{"formula": "Bi2Ni2S5", "sg": "C2/m", "xc": "r2SCAN+rVV10", "highest magnetic moment on any atom [μ_B]": 1.40, "μ_0M [T]": 0.00, "ferromagnetic stabilization energy relative to the lowest competing magnetic order [meV per magnetic atom]": -140}
{"formula": "Rb3SmP2S8", "sg": "P21", "xc": "r2SCAN and r2SCAN+rVV10", "max. EO coefficient r_ij [pm/V]": 0.67, "maximum electro-optic figure of merit n³r [pm/V]": 4.89, "max. EO figure of merit n³r/ε_r (ε_r parallel to the field) [pm/V]": 0.60}